First-principles data

| Crystal | Space group | Case | Method | Remark | Result | experimental value |
|---|---|---|---|---|---|---|
| NaCl-type strontium oxide | - | - | HSE06+D3 | - | highest phonon frequency as q → 0 including the nonanalytic term 494 cm⁻¹; zone-center LO phonon frequency 494 cm⁻¹ | zone-centre LO phonon 487 cm⁻¹ (cubic) |
| ScVO4 | Cmcm | interstitial Sc | HSE06 | - | (+3/+2) charge transition level above the VBM 2.73 eV; (+3/+2) charge transition level below the CBM 1.90 eV; (+2/+1) charge transition level above the VBM 3.05 eV; (+2/+1) charge transition level below the CBM 1.57 eV | - |
| Sc6PSe3S2 | C2/m | - | r²SCAN | - | principal component of the electric field gradient at the phosphorus site -0.12 ×10²¹ V/m²; EFG asymmetry parameter η at the P site 0.60; principal component of the electric field gradient at the sulfur site -0.41 ×10²¹ V/m²; EFG asymmetry parameter η at the S site 0.07; absolute value of the nuclear quadrupole coupling constant of sulfur 0.692 MHz; highest nuclear quadrupole resonance frequency of sulfur 0.346 MHz | - |
| Y6AsP5 | C2/m | - | r²SCAN | metallic, and in good metals electrons carry most of the heat | Pugh's ratio B/G 1.41; vl 6.15 km s⁻¹; vt 3.72 km s⁻¹; mean sound speed 4.11 km s⁻¹; Debye temperature 429 K; minimal lattice thermal conductivity (k_min) 0.93 W/mK | - |